When GaAu$_3$Ca$_2$ (space group Cm, No. 8) is calculated with PET-OMat-S (machine-learned potential), the compression modulus is 62 GPa. When Zn$_3$Ir$_4$Si (space group I4/mmm, No. 139) is calculated with r2SCAN, the elastic stiffness coefficient c$_{33}$ is 359.9 GPa, the elastic stiffness coefficient c$_{44}$ is 115.3 GPa, the VRH Poisson's ratio is 0.308, the longitudinal wave velocity of the polycrystalline aggregate is 5.051 km s⁻¹, the speed of sound (shear waves, polycrystal) is 2.661 km s⁻¹ and the Debye temperature Θ$_D$ from the average sound velocity is 374.2 K. We ran r2SCAN on Pt$_2$Rh$_3$Ru$_2$ (space group C2/m, No. 12) and found that its compression modulus is 296 GPa. We ran r2SCAN on IrCo$_6$ (space group C2/m, No. 12) and found that its D$_{calc}$ is 11.25 g/cm³, its cohesive energy per atom is 5.05 eV per atom and its electronic density of states at the Fermi level N(E$_F$) is 0.70 per eV per atom. When BaAu2SnSe3S (space group P1) is calculated with HSE06 + SOC, the intrinsic carrier concentration at 600 K is 1.1e+14 per cm³ and the intrinsic carrier concentration at 900 K is 1.7e+16 per cm³. We ran r2SCAN+rVV10 on BiNaFr$_2$Br$_6$ (space group Fm$\bar{3}$m, No. 225) and found that its B/G is 1.82, its longitudinal wave velocity is 2.59 km s⁻¹, its transverse wave speed c$_T$ is 1.46 km s⁻¹, its Debye-averaged speed of sound is 1.62 km s⁻¹, its Θ$_D$ is 145 K and its κ$_{min}$ is 0.28 W m-1 K-1. We ran r2SCAN on Sc2VFe3 (space group P63/mmc) and found that its unscreened intraband plasma energy is 2.95 eV, its smallest principal Drude plasma energy ħω_p is 2.66 eV, its lowest plasmon energy ħω_pl is 15.25 eV, its localised surface plasmon Q factor (−ε$_1$/ε$_2$) for 633 nm light is 0.00, its solar absorptance α$_s$ (opaque) is 42 % and its luminous transmittance of a 10 nm thick film is 23 %. When CoCN$_2$ (cobalt cyanamide) (space group P6$_3$/mmc, No. 194) is calculated with r2SCAN, the phonon contribution to the Helmholtz free energy (T = 50 K) is 103 meV per atom, the phonon contribution to the Helmholtz free energy (T = 100 K) is 101 meV per atom, the phonon contribution to the Helmholtz free energy (T = 200 K) is 94 meV per atom, the phonon contribution to the Helmholtz free energy (T = 298 K) is 80 meV per atom, the phonon contribution to the Helmholtz free energy (T = 600 K) is 5 meV per atom and the phonon contribution to the Helmholtz free energy (T = 1000 K) is -144 meV per atom. We ran r2SCAN + SOC on conduction-band electrons in TiGe$_2$O$_6$ (space group C2/c, No. 15) and found that its thermopower S with 1e+18 carriers/cm³ at 600 K is -782 μV/K, its thermopower S with 1e+19 carriers/cm³ at 600 K is -584 μV/K, its thermopower S with 1e+20 carriers/cm³ at 600 K is -387 μV/K and its thermopower S with 1e+21 carriers/cm³ at 600 K is -202 μV/K. We ran HSE06 on Fe2CoIr3 (space group Cmmm) and found that its computed energy gap is 0.0 eV. When Ni$_2$MgO$_3$ (space group Immm, No. 71) is calculated with r2SCAN+rVV10, the magnetic moment per atom is 0.0 μB per atom. When ordered BeSn$_{0.5}$Ge$_{0.5}$As$_2$ (space group I$\bar{4}$, No. 82) is calculated with AMSET without the carriers' screening of phonons (r2SCAN's bands fitted to HSE06's, with spin-orbit coupling), the Seebeck coefficient calculated with AMSET at 900 K and an electron concentration of 10¹⁹ cm⁻³ is -443 μV/K, the inverse electron lifetime due to polar phonons in the impurity-free crystal at 900 K is 39.5 per ps, the ratio of POP to total scattering rate for electrons in the pristine crystal at T = 900 K is 89 % and the n-type electrical conductivity from AMSET at a carrier density of 10¹⁹ cm⁻³ and T = 900 K is 102 S/cm.